Computed values

stibnite antimony sulfide by PET-MAD-S 1.6+D3(BJ) (machine-learned potential) -> volume of the conventional unit cell (20 atoms) 490.3 Å³
monoclinic Mn₄RbO₈ (P2₁/m) by r2SCAN meta-GGA -> volume of the conventional unit cell 568.4 Å³, number of formula units Z 4, volume per atom 10.93 Å³
orthorhombic Pb₃Si (Pmma) by DFT (PBEsol) -> volume of the conventional unit cell 281.6 Å³, number of atoms in the cell 8
brookite titania by r2SCAN meta-GGA -> volume of the conventional unit cell 257.3 Å³, number of atoms in the cell 24, volume per atom 10.72 Å³